Calculated properties

Formula  Space group  Case  Theory  Remark  Result
zincblende InP  -  Cd_{In}-S_{P} pair  DFT (r2SCAN)  -  binding energy Eb (positive = bound) for (Cd_{In}–S_{P})^× from Cd_{In}′ + S_{P}^• 0.51 eV
m-ZrO2  -  Ga_{Zr}-N_{O} pair  PBE0  Ga_Zr–N_O(+6) may not be converged; the host may rearrange around Ga_Zr(+1)  binding energy Eb (positive = bound) for (Ga_{Zr}–N_{O})^•••••• from Ga_{Zr}^• + N_{O}^••••• 2.20 eV
InGaZnO4  P2/m  Ga on Zn's site next to Sn on In's site, an ordered alloy  hybrid DFT (HSE06)  -  binding energy Eb (positive = bound) for (Ga_{Zn}–Sn_{In})^•• from Ga_{Zn}^• + Sn_{In}^• -0.33 eV
Si2N2O  Cmc21  Al on Si's site next to P on Si's site  hybrid DFT (HSE06)  some electrons of P_Si(-3) may be the host's own  binding energy Eb (positive = bound) for EF at the CBM -1.56 eV
zincblende GaP  F-43m  Mg_{Ga}-H_{i} pair  DFT (r2SCAN)  -  binding energy Eb (positive = bound) for (Mg_{Ga}–H_{i})^× from Mg_{Ga}′ + H_{i}^• 0.73 eV; binding energy Eb (positive = bound) for (Mg_{Ga}–H_{i})′′ from Mg_{Ga}′ + H_{i}′ -0.18 eV
molybdenite (MoS2)  P63/mmc  W_{Mo}-V_{Mo} pair  hybrid DFT (HSE06)  W_Mo–v_Mo(-3) may not be converged; v_Mo(-3) may not be converged  binding energy Eb (positive = bound) for (W_{Mo}–V_{Mo})′′′ from W_{Mo}^× + V_{Mo}′′′ 0.09 eV
monoclinic HfO2  -  Zr_{Hf}-F_{i} pair  hybrid DFT (HSE06)  Zr_Hf–F_i(+1) can rearrange into a lower defect; Zr_Hf–F_i can rearrange into a lower defect; F_i(+1) can rearrange into a lower defect; F_i can rearrange into a lower defect  binding energy Eb (positive = bound) for Fermi level at the host's own trapped hole's level 0.03 eV
hexagonal La2O3  -  V_{O}-V_{O} pair  hybrid DFT (HSE06)  -  binding energy Eb (positive = bound) for neutral defects -0.37 eV
wurtzite ZnO  -  Cl_{O}-Li_{Zn} pair  PBE0  Li_Zn probably holds its hole too weakly here  binding energy Eb (positive = bound) for (Cl_{O}–Li_{Zn})^× from Cl_{O}^• + Li_{Zn}′ 0.91 eV
cubic Y2O3  Ia-3  N on O's site next to a vacancy of Y  PBE0  N_O–v_Y(-4) may not be converged  binding energy Eb (positive = bound) for (N_{O}–V_{Y})′′′′ from N_{O}′ + V_{Y}′′′ -1.56 eV
bixbyite In2O3  Ia-3  C_{O}-C_{O} pair  hybrid DFT (HSE06)  C_O–C_O(+6) may not be converged; the host may rearrange around C_O(+4); a level of C_O–C_O may be missing  binding energy Eb (positive = bound) for (C_{O}–C_{O})^•••••• from C_{O}^•• + C_{O}^•••• -0.44 eV
cubic BAs  F-43m  Si_{As}-Si_{B} pair  hybrid DFT (HSE06)  -  binding energy Eb (positive = bound) for EF at the VBM 0.72 eV; binding energy Eb (positive = bound) for EF at midgap 0.72 eV; binding energy Eb (positive = bound) for EF at the CBM 0.72 eV; binding energy Eb (positive = bound) for neutral defects 2.55 eV